[DFT (PBEsol)] HfCuSiAs (P4/nmm): λ⟨ω²⟩ = 145 meV², Allen–Dynes logarithmic average frequency = 22.3 meV
[DFT (PBEsol)] YCuSi (P63/mmc): λ⟨ω²⟩ = 150 meV², Allen–Dynes logarithmic average frequency = 17.0 meV